First-principles data

[r²SCAN+U] FeSbO4 (Cmmm), (111) surface, ending in 2 O over FeSb: moment within spheres of topmost atoms (Fe) = 3.85 μB
[r²SCAN+U] (1 0 0)-oriented trirutile Ta₂VO₆ surface, terminated by 2 O, with O beneath: moment within spheres of topmost atoms (V) = 2.18 μB
[r2SCAN] Ba2CuO3 (Immm), (001) surface, ending in BaO over CuO: moment within spheres of topmost atoms (Cu) = 0.41 μB
[r2SCAN] (1 0 0)-oriented CuAlTeO₆ surface (P4₂nm), terminated by 3 O, with CuAlTe, pattern: 1 of 2 that end so beneath: moment within spheres of topmost atoms (Cu) = 0.21 μB
[r²SCAN+U] (0001)-oriented manganese hexafluorosilicate surface (R3̄), terminated by half a layer of Mn, with 3 F beneath: moment within spheres of topmost atoms (Mn) = 4.17 μB
[r2SCAN] (101̄1)-oriented kagome Fe₃Sn₂ surface (R3̄m), Sn-terminated, with Fe beneath: moment within spheres of topmost atoms (Fe) = 2.89 μB
[r2SCAN] (0 0 1)-oriented M'-gadolinium tantalate surface, O-terminated, with O and GdTa beneath: moment within spheres of topmost atoms (Gd) = 6.83 μB
[r2SCAN] (1 0 3)-oriented Ba₂LaCu₂TaO₈ surface (P4/mmm), terminated by half a layer of O, with O beneath: moment within spheres of topmost atoms (Cu) = 0.48 μB
[r²SCAN+U] (0 1 0)-oriented calcium manganese pyrophosphate surface (P1̄), terminated by 3 O, with Ca beneath: moment within spheres of topmost atoms (Mn) = 4.23 μB
[r²SCAN+rVV10] Cs3Nb2Br9 (P63/mmc), (10-10) surface, ending in Br over half a plane of Cs and 4 Br: moment within spheres of topmost atoms (Nb) = 0.60 μB
[r²SCAN+U] Ba2VO(PO4)2 (C2/c), (20-1) surface, ending in half a plane of Ba2O2 over OP, 2 O, VO, 2 O, OP, Ba2O2 and OP: moment within spheres of topmost atoms (V) = 0.69 μB
[r2SCAN] (0 0 1)-oriented Lu₅Ru₂O₁₂ surface (C2/m), terminated by half a layer of Ru, with 2 O beneath: moment within spheres of topmost atoms (Ru) = 0.89 μB
[r2SCAN] (1 0 1)-oriented Mn₃Co₄Si surface (I4/mmm), terminated by half a layer of Mn, with Co, Mn, Co and Si beneath: moment within spheres of topmost atoms (Mn) = 3.88 μB
[r²SCAN+U] Ba3Mo2O2(PO4)4 (P-1), (01-1) surface, ending in O (out of BaO2P) over O, BaOP (out of BaO2P) and 2 O: moment within spheres of topmost atoms (Mo) = 0.41 μB
[r²SCAN+rVV10] (1 1 1̄)-oriented C₃₀H₂₆Cu₃N₄O₁₀ surface (P1̄), terminated by H (out of C₂H₂), with COH₃ (out of C₂O₃H₄), H, CO₂H (out of C₂O₃H₄), 2 C, O, CuH, H, C₂H (out of C₂H₂) and C₃NH beneath: moment within spheres of topmost atoms (Cu) = 0.63 μB
[r2SCAN] (101̄1)-oriented SRO surface (R3̄c), terminated by half a layer of Ru, with O beneath: moment within spheres of topmost atoms (Ru) = 0.51 μB
[r²SCAN+rVV10] C16H20CoN14S2 (P-1), (010) surface, ending in H (out of 3 H) over 2 H (out of H2N2), C (out of CH), C, H (out of CH), 2 N (out of H2N2), 2 H (out of 3 H) and CHN: moment within spheres of topmost atoms (Co) = 2.55 μB
[r²SCAN+U] (0 0 1)-oriented CaNiP₂O₇ surface (P1̄), terminated by 2 O, with O beneath: moment within spheres of topmost atoms (Ni) = 1.72 μB
[r2SCAN] KGdPdO3 (C2/m), (100) surface, ending in O over GdO: moment within spheres of topmost atoms (Gd) = 6.84 μB
[r2SCAN] CeCu2Ge2 (I4/mmm), (103) surface, ending in Cu over Ge: moment within spheres of topmost atoms (Ce) = 0.92 μB
[r2SCAN] (1 1 0)-oriented Cr₃IrN surface (Pm3̄m), terminated by half a layer of Cr, with CrIrN beneath: moment within spheres of topmost atoms (Cr) = 2.58 μB
[r²SCAN+U] (0 1 1)-oriented wolframite-type manganese(II) tungstate surface, O-terminated, with Mn beneath: moment within spheres of topmost atoms (Mn) = 4.05 μB